Within PBEsol, Ru2AgCu5 [P3m1] is found to have a volume of the unit cell (Z = 1) of 102.1 Å³.
C16H12N8Te2 [P-1] was studied in r2SCAN+D3(BJ), where its unit cell volume (38 atoms) equals 425.3 Å³.
Within PET-OMat-S (machine-learned potential), Sn2BiSbTe5 [Cmc21] is found to have a unit cell volume (Z = 4) of 1333 Å³.
Within r2SCAN, Ta5Hf2 [I4/mmm] is found to have a volume of the unit cell of 269.8 Å³ and a number of atoms in the cell of 14.
In2Ga2AsSb3 [R-3m] was studied in SevenNet-0 (machine-learned potential), where its cell volume V (hexagonal axes) equals 607.0 Å³ and its number of formula units Z equals 3.
SrNiPtZn2 [Cmcm] was studied in r2SCAN, where its volume of the conventional unit cell (20 atoms) equals 369.8 Å³.
Zn5SeTe4 [I-4] was studied in Stillinger-Weber (force field), where its unit-cell volume equals 543.3 Å³ and its number of atoms in the cell equals 20.
HfNbC2 [P-3m1] was studied in PBEsol, where its cell volume V (4 atoms) equals 48.95 Å³.
SiSb3 [R-3m] was studied in SCAN+rVV10, where its unit cell volume (hexagonal axes) equals 647.9 Å³ and its number of atoms in the cell equals 24.
ZrTi5N6 [C2/m] was studied in PBE, where its unit-cell volume equals 241.1 Å³ and its number of formula units Z equals 2.
Ru3Sn2 [R-3m] was studied in PBEsol, where its volume of the unit cell (hexagonal axes) equals 520.7 Å³ and its number of formula units Z equals 6.
Within PET-OMat-S (machine-learned potential), GaSe [P63/mmc] is found to have a cell volume of 86.54 Å³ and a number of formula units Z of 2.
Ga2GeSe [I-42d] was studied in PET-MAD-S 1.6 (machine-learned potential), where its cell volume equals 379.7 Å³, its number of atoms in the cell equals 16 and its volume per atom equals 23.73 Å³.
GaAl3N4 [P-43m] was studied in r2SCAN, where its unit cell volume equals 85.24 Å³ and its number of atoms in the cell equals 8.
Sr2MnHfO6 [P4/mmm] was studied in r2SCAN+U, where its unit cell volume (10 atoms) equals 125.7 Å³.
Within r2SCAN, ScHfSnC [P63mc] is found to have a volume of the conventional unit cell (8 atoms) of 141.8 Å³ and a volume per atom of 17.72 Å³.
Within PET-OMAD-S (machine-learned potential), Cs2SnBr2Cl2I2 [Fmmm] is found to have a unit cell volume (36 atoms) of 1317 Å³.
InGa2BSb4 [Pmm2] was studied in PET-OMat-S (machine-learned potential), where its unit cell volume (8 atoms) equals 226.0 Å³ and its volume per atom equals 28.25 Å³.
Within r2SCAN+rVV10, KCePdSe3 [P21/m] is found to have a unit cell volume of 334.9 Å³ and a number of formula units Z of 2.
ordered MgSn0.75Ge0.25N2 [P1] was studied in r2SCAN, where its volume of the conventional unit cell equals 213.7 Å³ and its number of atoms in the cell equals 16.
Within r2SCAN, GdWB4 [P6/mmm] is found to have a unit cell volume (Z = 1) of 60.90 Å³.
LuSeO3F [P21/m] was studied in PBEsol, where its unit-cell volume equals 189.7 Å³ and its number of formula units Z equals 2.
Within HSE12s+SOC, Nb4TiCN4 [P-6m2] is found to have a cell volume (Z = 1) of 105.0 Å³.
Within r2SCAN+rVV10, Tl2Cu2HfTe4 [P42/mcm] is found to have a volume of the unit cell (Z = 2) of 523.6 Å³ and a volume per atom of 29.09 Å³.